{"formula": "CaEuS2", "sg": "R-3m", "xc": "r2SCAN+U, with Eu²⁺ and U = 5 eV", "r2SCAN+U energy of the lowest unoccupied 4f state [eV]": 11.0, "position of the highest occupied 4f level (r2SCAN+U) [eV]": 0.9}
{"formula": "Eu2GeSe4", "sg": "P21", "xc": "r2SCAN+U, with Eu²⁺ and U = 5 eV", "r2SCAN+U energy of the lowest unoccupied 4f state [eV]": 9.9, "position of the highest occupied 4f level (r2SCAN+U) [eV]": -0.3}
{"formula": "Eu2MgF6", "sg": "No. 139", "xc": "r2SCAN+U, with Eu²⁺ and U = 5 eV", "r2SCAN+U energy of the lowest unoccupied 4f state [eV]": 14.9, "position of the highest occupied 4f level (r2SCAN+U) [eV]": 4.0}
{"formula": "Eu2TeF2", "sg": "I4/mmm", "xc": "r2SCAN+U, with Eu²⁺ and U = 5 eV", "r2SCAN+U energy of the lowest unoccupied 4f state [eV]": 9.9, "position of the highest occupied 4f level (r2SCAN+U) [eV]": -0.7}